Calculated properties

Task: estimate the r²SCAN result for Cr5ZnSe8 in F-43m, No. 216 (remark: without LO-TO splitting).
Answer: highest optical phonon frequency at Γ 282 1/cm

Task: estimate the GGA-PBEsol result for Mo3TaTi2 in Cmmm, No. 65 (remark: without LO-TO splitting).
Answer: highest optical phonon frequency at Γ 259 1/cm

Task: estimate the r²SCAN result for ErOF in R-3m (remark: without LO-TO splitting).
Answer: highest optical phonon frequency at Γ 496 1/cm

Task: estimate the PET-MAD-S 1.6 (machine-learned potential) result for MgAg2GeSe4 in I-4 (+1.6% uniaxial strain along [100], other dimensions held) (remark: without LO-TO splitting).
Answer: highest optical phonon frequency at Γ 278 1/cm

Q: What does r²SCAN give for cubic antiperovskite SnCa3O (-4.5% uniaxial strain along [111]) (remark: without LO-TO splitting)?
A: The highest optical phonon frequency at Γ is 323 1/cm.

Q: What does GGA-PBEsol give for Al3Ga4Sb4As3 in Imm2, No. 44 (remark: without LO-TO splitting)?
A: The highest optical phonon frequency at Γ is 353 1/cm.

Task: estimate the r²SCAN result for LaOH in R-3m, No. 166 (on the lattice of AcOH) (remark: without LO-TO splitting).
Answer: highest optical phonon frequency at Γ 741 1/cm

Task: estimate the r²SCAN+D4 result for Na6OS2 in P-3m1 (remark: without LO-TO splitting).
Answer: highest optical phonon frequency at Γ 418 1/cm